Simulation summary

With r²SCAN+D3(BJ)-ATM, we obtain for orthorhombic Lu4 O4 Se3 (Amm2, orthorhombic) a unit cell volume (22 atoms) of 370.7 Å³.

Calculations on triclinic Br10 La6 Pt1 (P-1, triclinic) with r²SCAN+rVV10 yield a unit cell volume of 561.5 Å³, a number of formula units Z of 1 and a volume per atom of 33.03 Å³.

Calculations on rhombohedral Ag1 Br1 I1 Li1 (R3m, rhombohedral) with MACE-MPA-0 (machine-learned potential) yield a unit cell volume (hexagonal axes, 12 atoms) of 317.6 Å³.

Calculations on Fe2Ni (P-3m1) with PET-OMat-S (machine-learned potential) yield a unit cell volume of 34.36 Å³ and a number of formula units Z of 1.

Calculations on ZrSnSi2O8 (Immm) with SevenNet-l3i5 (machine-learned potential) yield a unit cell volume of 250.2 Å³ and a number of atoms in the cell of 24.

Calculations on orthorhombic O4 Rh1 Ta1 (Pca2_1, orthorhombic) with HSEsol yield a unit cell volume (48 atoms) of 516.5 Å³ and a volume per atom of 10.76 Å³.

With LAK, we obtain for GaAl2B3N6 (P3m1) a unit cell volume of 101.7 Å³ and a number of atoms in the cell of 12.

Calculations on hexagonal As2 Pd1 Ti6 (P-62m, hexagonal) with DFT-LDA yield a unit cell volume of 138.8 Å³, a number of formula units Z of 1 and a volume per atom of 15.43 Å³.

With r²SCAN+rVV10, we obtain for vacancy-ordered double perovskite Rb2TeI6 (P4/mnc, tetragonal) a unit cell volume (Z = 2) of 766.6 Å³.

Calculations on Cs2Ag2TiTe4 (P42/mcm) with GGA-PBEsol yield a unit cell volume of 616.5 Å³ and a number of atoms in the cell of 18.

With PET-MAD-S 1.6 (machine-learned potential), we obtain for monoclinic Au8 Pd3 (C2/m, monoclinic) a unit cell volume (22 atoms) of 374.2 Å³.

Calculations on tetragonal Al1 Ir3 Si4 Y2 (P-4m2, tetragonal) with r²SCAN yield a unit cell volume of 168.2 Å³ and a number of formula units Z of 1.